At the r²SCAN with HSE06 band edges level, Zr on Sc's site in BaAgScS3 (Pnma) (in the growth that favours it most) (remark: further charges may be stable) shows a formation energy with the Fermi level at midgap of 0.41 eV.
According to r²SCAN with HSE06 band edges, a substitutional Ni impurity at the Sb site (Ni_Sb) in monoclinic BiSb₃O₉ (P2₁/m) (site 4f at 0.47 0.01 0.7, in equilibrium with the phases into which the crystal would decompose) has a formation energy with the Fermi level at midgap of 3.75 eV.
According to r²SCAN with HSE06 band edges, a substitutional Na impurity at the Zr site (Na_Zr) in polar orthorhombic zirconium(IV) oxide (in the growth that favours it most) (remark: further charges may be stable) has a formation energy with the Fermi level at midgap of 0.44 eV.
At the r²SCAN+rVV10 with HSE06 band edges level, interstitial H (Hᵢ) in monoclinic AgGaTeSe (Cc) (in the growth that favours it most) shows a formation energy with the Fermi level at midgap of 1.70 eV.
According to r²SCAN+rVV10 with HSE06 band edges, a substitutional Gd impurity at the Zn site (Gd_Zn) in hexagonal Rb₂Zn₂AsP (P6̄m2) (site 1c at 1/3 2/3 0, in the growth that favours it most) (remark: further charges may be stable) has a formation energy with the Fermi level at midgap of 2.33 eV.
At the r²SCAN with HSE06 band edges level, B on C's site in Y4C7 (P21/c) (site 2a at 0 0 0, in the growth that favours it most) shows a formation energy with the Fermi level at midgap of 1.10 eV.
According to r²SCAN with HSE06 band edges, a substitutional Sn impurity at the Ga site (Sn_Ga) in monoclinic BaGa₂Si₂O₈ (C2/c) (site 8f at 0.08 0.12 0.53, in the growth that favours it most) (remark: further charges may be stable) has a formation energy with the Fermi level at midgap of 0.61 eV.
According to r²SCAN with HSE06 band edges, interstitial H in Ta9VO25 (I-4) (in the growth that favours it most) (remark: further charges may be stable) has a formation energy with the Fermi level at midgap of -0.43 eV.
According to r²SCAN with HSE06 band edges, interstitial Cu (Cuᵢ) in tetragonal AgCu₂PS₄ (I4̄2m) (in the growth that favours it most) (remark: further charges may be stable) has a formation energy with the Fermi level at midgap of 1.71 eV.
At the r²SCAN+rVV10 with HSE06 band edges level, a substitutional Sm impurity at the Cd site (Sm_Cd) in tetragonal AgCd₂InSe₄ (I4̄2m) (in the growth that favours it most) shows a formation energy with the Fermi level at midgap of 1.08 eV.
According to r²SCAN+rVV10 with HSE06 band edges, a substitutional Sn impurity at the As site (Sn_As) in orpiment (arsenious sulfide) (P2₁/c) (site 4e at 0.38 0.18 0.01, in the growth that favours it most) has a formation energy with the Fermi level at midgap of 0.97 eV.
According to r²SCAN+rVV10 with HSE06 band edges, antisite In on the Ag sublattice (In_Ag) in tetragonal AgIn₅Se₈ (P4̄2m) (in the growth that favours it most) (remark: further charges may be stable) has a formation energy with the Fermi level at midgap of -0.46 eV.
According to r²SCAN with HSE06 band edges, interstitial F (Fᵢ) in orthorhombic platinum(IV) fluoride (Fdd2) (in the growth that favours it most) has a formation energy with the Fermi level at midgap of 2.08 eV.
At the r²SCAN with HSE06 band edges level, antisite Be on the Mg sublattice (Be_Mg) in tetragonal MgBeSi₂P₄ (I4̄) (in the growth that favours it most) shows a formation energy with the Fermi level at midgap of -0.09 eV.
At the r²SCAN+rVV10 with HSE06 band edges level, F on S's site in Ba2TiS4 (P21/m) (site 4f at -0.01 0.01 0.72, in the growth that favours it most) (remark: further charges may be stable) shows a formation energy with the Fermi level at midgap of 0.89 eV.
At the r²SCAN with HSE06 band edges level, antisite Cu on the Sc sublattice (Cu_Sc) in trigonal CuScS₂ (P3m1) (in the growth that favours it most) (remark: further charges may be stable) shows a formation energy with the Fermi level at midgap of -0.08 eV.
According to r²SCAN+rVV10 with HSE06 band edges, a substitutional La impurity at the Sr site (La_Sr) in monoclinic ordered SrSe₀.₂S₀.₈ (C2/m) (site 2a at 0 0 0, in the growth that favours it most) (remark: further charges may be stable) has a formation energy with the Fermi level at midgap of -0.91 eV.
According to r²SCAN with HSE06 band edges, a missing S atom (v_S) in rhombohedral Au₃SbS₃ (R3c) (in the growth that favours it most) (remark: further charges may be stable) has a formation energy with the Fermi level at midgap of 1.46 eV.
At the r²SCAN with HSE06 band edges level, Mg vacancy in MgTa2O6 (P42/mnm) (in the growth that favours it most) shows a formation energy with the Fermi level at midgap of 1.12 eV.
At the r²SCAN with HSE06 band edges level, a missing O atom (v_O) in orthorhombic Sr₂LaGaO₅ (Fmmm) (site 8e at 0.25 0.25 0, in the growth that favours it most) (remark: further charges may be stable) shows a formation energy with the Fermi level at midgap of 0.09 eV.
At the r²SCAN with HSE06 band edges level, a missing O atom (v_O) in monoclinic dibarium trisilicate (P2₁/c) (site 4e at 0.23 0.23 0.48, in the growth that favours it most) (remark: further charges may be stable) shows a formation energy with the Fermi level at midgap of 1.20 eV.
According to r²SCAN with HSE06 band edges, interstitial Li (Liᵢ) in monoclinic trilithium borate (P2₁/c) (in the growth that favours it most) has a formation energy with the Fermi level at midgap of 0.12 eV.
At the r²SCAN with HSE06 band edges level, a substitutional La impurity at the Sr site (La_Sr) in tetragonal SrMg₃SiN₄ (I4₁/a) (in the growth that favours it most) (remark: further charges may be stable) shows a formation energy with the Fermi level at midgap of -0.44 eV.
According to r²SCAN with HSE06 band edges, N on O's site in K3Cd2SbO6 (C2/m) (site 4i at 0.27 0 0.69, in the growth that favours it most) has a formation energy with the Fermi level at midgap of 3.30 eV.
According to r²SCAN with HSE06 band edges, a substitutional Al impurity at the Mg site (Al_Mg) in orthorhombic MgGaF₅ (C222₁) (in the growth that favours it most) (remark: further charges may be stable) has a formation energy with the Fermi level at midgap of -0.72 eV.
According to r²SCAN+rVV10 with HSE06 band edges, interstitial Ga (Gaᵢ) in tetragonal ordered In₀.₅Ga₀.₅As (I4̄2d) (in the growth that favours it most) (remark: further charges may be stable) has a formation energy with the Fermi level at midgap of 2.21 eV.
At the r²SCAN with HSE06 band edges level, antisite La on the In sublattice (La_In) in orthorhombic LaInS₃ (Pnma) (in the growth that favours it most) shows a formation energy with the Fermi level at midgap of 1.01 eV.
According to r²SCAN with HSE06 band edges, antisite S on the Cd sublattice (S_Cd) in orthorhombic CdBeS₂ (Pna2₁) (in the growth that favours it most) has a formation energy with the Fermi level at midgap of 2.08 eV.
According to r²SCAN with HSE06 band edges, a substitutional C impurity at the N site (C_N) in monoclinic ordered In₀.₁₂₅Al₀.₈₇₅N (Cm) (site 2a at 0.28 0 0.67, in equilibrium with the phases into which the crystal would decompose) has a formation energy with the Fermi level at midgap of 3.95 eV.
According to r²SCAN+rVV10 with HSE06 band edges, antisite As on the In sublattice (As_In) in monoclinic InGa₂As₃ (Cc) (in the growth that favours it most) has a formation energy with the Fermi level at midgap of 1.50 eV.
At the r²SCAN with HSE06 band edges level, Ho on Ba's site in Ba2Ti4O9F2 (C2/m) (in the growth that favours it most) (remark: further charges may be stable) shows a formation energy with the Fermi level at midgap of -0.79 eV.
According to r²SCAN+rVV10 with HSE06 band edges, a substitutional Al impurity at the Si site (Al_Si) in monoclinic Cu₂SiTe₃ (Cc) (in the growth that favours it most) has a formation energy with the Fermi level at midgap of -0.20 eV.